DFT results

Sr-Au-Al compound Sr3Au4Al2 (space group C2/m) by r²SCAN → Au–Al nearest-neighbor distance 2.58 Å, Sr–Au nearest-neighbor distance 3.14 Å
TlTe2O6 (space group Fd-3m) by r²SCAN → Te–O nearest-neighbor distance 1.97 Å, Tl–O nearest-neighbor distance 3.19 Å
CoV3S8 (space group P63mc) by r²SCAN → Co–S nearest-neighbor distance 2.24 Å, V–S nearest-neighbor distance 2.27 Å
sodium magnesium uranium telluride Na3Mg2UTe6 (space group C2/m) by r²SCAN+rVV10 → Mg–Te nearest-neighbor distance 2.98 Å, U–Te nearest-neighbor distance 3.00 Å, Na–Te nearest-neighbor distance 3.19 Å